{"formula": "LaPtBi (lanthanum platinum bismuthide)", "sg": "P6₃mc, No. 186", "xc": "DFT (r2SCAN)", "volume of the conventional unit cell (6 atoms) [Å³]": 159.6}
{"formula": "Pd₇Ni", "sg": "Fm3̄m, No. 225", "xc": "HISS", "unit cell volume [Å³]": 466.3, "number of atoms in the cell": 32, "volume per atom [Å³]": 14.57}
{"formula": "KGaGeS₄", "sg": "P2₁, No. 4", "xc": "DFT (r2SCAN)", "unit cell volume (28 atoms) [Å³]": 755.4}
{"formula": "HgTl₂PbBr₄", "sg": "C2/m, No. 12", "xc": "PET-OMat-S (machine-learned potential)", "volume of the conventional unit cell (16 atoms) [Å³]": 595.4}
{"formula": "cubic indium phosphide", "sg": "F4̄3m, No. 216", "xc": "PBE+D3(BJ)", "volume of the conventional unit cell (8 atoms) [Å³]": 206.7}
{"formula": "Mg₄Cu₃AgSb₄", "sg": "P4̄3m, No. 215", "xc": "DFT (r2SCAN)", "unit-cell volume [Å³]": 246.4, "number of formula units Z": 1}
{"formula": "Na₂ZnO₂", "sg": "Pbcn, No. 60", "xc": "DFT (r2SCAN)", "unit-cell volume [Å³]": 258.4, "number of formula units Z": 4, "volume per atom [Å³]": 12.92}
{"formula": "LiGeBS₄", "sg": "I4̄, No. 82", "xc": "r²SCAN+rVV10", "volume of the unit cell [Å³]": 254.2, "number of formula units Z": 2, "volume per atom [Å³]": 18.16}
{"formula": "AgZn₂BO₄", "sg": "I4̄2m, No. 121", "xc": "DFT (r2SCAN)", "conventional cell volume (Z = 2) [Å³]": 166.9, "volume per atom [Å³]": 10.43}
{"formula": "InBSb₂", "sg": "P3m1, No. 156", "xc": "DFT (r2SCAN)", "cell volume V (8 atoms) [Å³]": 200.9}
{"formula": "AgCuAl2", "sg": "R3m", "xc": "hybrid DFT (HSE06)", "unit cell volume (hexagonal axes, Z = 3) [Å³]": 183.2}
{"formula": "orthorhombic silicon disulfide", "xc": "PBE+D3(BJ)", "unit cell volume (Z = 4) [Å³]": 283.4}
{"formula": "TaVCrRu", "sg": "P4mm, No. 99", "xc": "hybrid DFT (HSE06)", "unit cell volume [Å³]": 55.29, "number of atoms in the cell": 4}
{"formula": "La₂Ni₂O₅", "sg": "P4₂/m, No. 84", "xc": "DFT (r2SCAN)", "cell volume (18 atoms) [Å³]": 236.1, "volume per atom [Å³]": 13.11}
{"formula": "BaAgP", "sg": "P6̄m2, No. 187", "xc": "DFT (PBEsol)", "unit cell volume (Z = 1) [Å³]": 75.58}
{"formula": "CsRb₂P", "sg": "Fm3̄m, No. 225", "xc": "r²SCAN+rVV10", "unit cell volume [Å³]": 574.4, "number of atoms in the cell": 16}
{"formula": "LaTiNiAs₂", "sg": "I4̄m2, No. 119", "xc": "PET-OMat-S (machine-learned potential)", "unit cell volume [Å³]": 195.8, "number of formula units Z": 2}
{"formula": "MnFe₂Cl₈", "sg": "C2/m, No. 12", "xc": "r²SCAN+U+rVV10", "unit cell volume [Å³]": 564.7, "number of atoms in the cell": 22, "volume per atom [Å³]": 25.67}
{"formula": "TaWTe₄", "sg": "Pmn2₁, No. 31", "xc": "r²SCAN+rVV10", "unit cell volume [Å³]": 314.2, "number of formula units Z": 2, "volume per atom [Å³]": 26.18}
{"formula": "Y₈CN₃", "sg": "R3̄m, No. 166", "xc": "r²SCAN+rVV10", "unit cell volume (hexagonal axes, Z = 3) [Å³]": 770.0}
{"formula": "FeAlF₅", "sg": "Immm, No. 71", "xc": "MACE-MPA-0 (machine-learned potential)", "unit cell volume (14 atoms) [Å³]": 172.5}
{"formula": "Cs₂KAu₃Bi₂", "sg": "R3m, No. 160", "xc": "r²SCAN+rVV10", "volume of the conventional unit cell (hexagonal axes) [Å³]": 829.2, "number of atoms in the cell": 24, "volume per atom [Å³]": 34.55}
{"formula": "Sr₂LaTaO₆", "sg": "P4/mmm, No. 123", "xc": "PW91", "cell volume V (Z = 1) [Å³]": 164.9}
{"formula": "Ag3VS3Se", "sg": "R3m", "xc": "hybrid DFT (HSE06)", "cell volume V (hexagonal axes) [Å³]": 682.7, "number of formula units Z": 3}